DFT results

According to r²SCAN, Rh7In (Fm-3m) has a total magnetization of 0.00 μB per formula unit.

According to r²SCAN, cubic perovskite potassium nickel trifluoride (remark: in its own antiferromagnetic order) has a total magnetization of 0.00 μB per formula unit.

According to GGA-PBEsol, tau-manganese aluminum (P4/mmm) (remark: other calculations of this phase find no net moment) has a total magnetization of 2.28 μB per formula unit.

According to r²SCAN, triclinic Gd$_{15}$O$_{24}$Pb (P1) (remark: the magnetic order is undecided) has a total magnetization of 0.00 μB per formula unit.